Computed values

According to DFT (r2SCAN), Rb2KDyF6 (space group #14) has a unit cell volume (Z = 2) of 394.8 Å³.
According to LAK, GeSiO4 (space group #65) has a unit cell volume (12 atoms) of 104.3 Å³ and a volume per atom of 8.692 Å³.
At the DFT (r2SCAN) level, CaRh6As4 (space group #166) shows a unit-cell volume (hexagonal axes, 33 atoms) of 517.4 Å³.
At the DFT-PBEsol level, Pb2SbPO6 (space group Pmm2) shows a unit-cell volume (Z = 1) of 146.4 Å³.
At the DFT (r2SCAN) level, MgZrIn2 (space group P4/mmm) shows a unit cell volume of 88.64 Å³ and a number of formula units Z of 1.
According to r²SCAN+rVV10, rubidium tetrafluoroborate (RbBF4) (space group #82) has a unit cell volume of 168.2 Å³, a number of formula units Z of 2 and a volume per atom of 14.02 Å³.
At the SevenNet-0 (machine-learned potential) level, PtNi3Ge2Si2 (space group #38) shows a conventional cell volume of 212.6 Å³ and a number of formula units Z of 2.
At the DFT (r2SCAN) level, HfTaNbC3 (space group #164) shows a cell volume of 138.8 Å³ and a number of atoms in the cell of 12.
According to PET-OMat-S (machine-learned potential), KSrWNbO6 (space group #216) has a cell volume (Z = 4) of 541.0 Å³ and a volume per atom of 13.52 Å³.
At the DFT (r2SCAN) level, Sr2PdSe (space group R-3m) shows a cell volume V (hexagonal axes) of 366.6 Å³, a number of formula units Z of 3 and a volume per atom of 30.55 Å³.
At the PET-OMat-S (machine-learned potential) level, Cu2InAlSe4 (space group #39) shows a unit cell volume (32 atoms) of 762.0 Å³.
According to DFT (r2SCAN), Ti6CON (space group P42nm) has a cell volume V of 224.9 Å³, a number of atoms in the cell of 18 and a volume per atom of 12.49 Å³.